{"compound": "Ba₂AgZn₃Ge₄", "space_group": "P-4m2", "method": "DFT-r2SCAN", "R(450 nm) [%]": 51, "R(550 nm) [%]": 47, "R(633 nm) [%]": 45, "R(650 nm) [%]": 44}
{"compound": "YAgHgCd", "space_group": "F-43m", "method": "DFT-r2SCAN", "R(450 nm) [%]": 48, "R(550 nm) [%]": 53, "R(633 nm) [%]": 73, "R(650 nm) [%]": 75}
{"compound": "AgAuSn₂Te₄", "space_group": "P2/m", "method": "r2SCAN+rVV10", "R(450 nm) [%]": 65, "R(550 nm) [%]": 56, "R(633 nm) [%]": 52, "R(650 nm) [%]": 52}
{"compound": "La₂AuGe₃", "space_group": "C2/m", "method": "DFT-r2SCAN", "R(450 nm) [%]": 47, "R(550 nm) [%]": 46, "R(633 nm) [%]": 48, "R(650 nm) [%]": 49}
{"compound": "Dy2Au2In", "space_group": "P4/mbm", "method": "DFT-r2SCAN", "R(450 nm) [%]": 49, "R(550 nm) [%]": 46, "R(633 nm) [%]": 65, "R(650 nm) [%]": 66}
{"compound": "CaInGa", "space_group": "C2/m", "method": "DFT-r2SCAN", "R(450 nm) [%]": 62, "R(550 nm) [%]": 61, "R(633 nm) [%]": 57, "R(650 nm) [%]": 56}
{"compound": "Ni2TiSn", "space_group": "P63/mmc", "method": "DFT-r2SCAN", "R(450 nm) [%]": 55, "R(550 nm) [%]": 55, "R(633 nm) [%]": 56, "R(650 nm) [%]": 56}
{"compound": "Sc₄InGaO", "space_group": "Cmcm", "method": "DFT-r2SCAN", "R(450 nm) [%]": 43, "R(550 nm) [%]": 46, "R(633 nm) [%]": 51, "R(650 nm) [%]": 51}
{"compound": "V₂MoSn", "space_group": "P4/mmm", "method": "DFT-r2SCAN", "R(450 nm) [%]": 54, "R(550 nm) [%]": 56, "R(633 nm) [%]": 56, "R(650 nm) [%]": 56}
{"compound": "Ni₁₂AlSb₃", "space_group": "P4/mmm", "method": "DFT-r2SCAN", "R(450 nm) [%]": 50, "R(550 nm) [%]": 61, "R(633 nm) [%]": 67, "R(650 nm) [%]": 68}
{"compound": "SrRhBi", "space_group": "P2₁/m", "method": "r2SCAN+rVV10", "R(450 nm) [%]": 40, "R(550 nm) [%]": 48, "R(633 nm) [%]": 49, "R(650 nm) [%]": 49}
{"compound": "CaIn", "space_group": "I4/mmm", "method": "DFT-r2SCAN", "R(450 nm) [%]": 56, "R(550 nm) [%]": 58, "R(633 nm) [%]": 62, "R(650 nm) [%]": 62}
{"compound": "PtGeSb", "space_group": "P2₁/c", "method": "DFT-r2SCAN", "R(450 nm) [%]": 57, "R(550 nm) [%]": 54, "R(633 nm) [%]": 50, "R(650 nm) [%]": 50}
{"compound": "LaMgAl", "space_group": "P63/mmc", "method": "DFT-r2SCAN", "R(450 nm) [%]": 66, "R(550 nm) [%]": 63, "R(633 nm) [%]": 58, "R(650 nm) [%]": 57}
{"compound": "Rh₅Ir₇", "space_group": "C2/m", "method": "DFT-r2SCAN", "R(450 nm) [%]": 74, "R(550 nm) [%]": 76, "R(633 nm) [%]": 79, "R(650 nm) [%]": 80}
{"compound": "Tm₂Mo₃Si₄", "space_group": "P2₁/c", "method": "DFT-r2SCAN", "R(450 nm) [%]": 48, "R(550 nm) [%]": 48, "R(633 nm) [%]": 49, "R(650 nm) [%]": 49}
{"compound": "TaW₂", "space_group": "I4/mmm", "method": "DFT-r2SCAN", "R(450 nm) [%]": 52, "R(550 nm) [%]": 53, "R(633 nm) [%]": 57, "R(650 nm) [%]": 58}
{"compound": "CuBi", "space_group": "Pmma", "method": "r2SCAN+rVV10", "R(450 nm) [%]": 58, "R(550 nm) [%]": 56, "R(633 nm) [%]": 59, "R(650 nm) [%]": 59}
{"compound": "Ba₄AuBi₂As₂", "space_group": "C2/m", "method": "r2SCAN+rVV10", "R(450 nm) [%]": 43, "R(550 nm) [%]": 40, "R(633 nm) [%]": 39, "R(650 nm) [%]": 39}
{"compound": "eta-Ti₄Zn₂N", "method": "DFT-r2SCAN", "R(450 nm) [%]": 57, "R(550 nm) [%]": 54, "R(633 nm) [%]": 50, "R(650 nm) [%]": 51}
{"compound": "L21 Co₂TaAl", "method": "DFT-r2SCAN", "R(450 nm) [%]": 52, "R(550 nm) [%]": 50, "R(633 nm) [%]": 44, "R(650 nm) [%]": 43}
{"compound": "Sr₂Al₃", "space_group": "Fdd2", "method": "DFT-r2SCAN", "R(450 nm) [%]": 53, "R(550 nm) [%]": 60, "R(633 nm) [%]": 62, "R(650 nm) [%]": 62}
{"compound": "Nb4C3As", "space_group": "P63/mmc", "method": "DFT-r2SCAN", "R(450 nm) [%]": 56, "R(550 nm) [%]": 61, "R(633 nm) [%]": 65, "R(650 nm) [%]": 65}
{"compound": "Fe2PtAu", "space_group": "Pmmm", "method": "DFT-r2SCAN", "R(450 nm) [%]": 53, "R(550 nm) [%]": 60, "R(633 nm) [%]": 61, "R(650 nm) [%]": 61}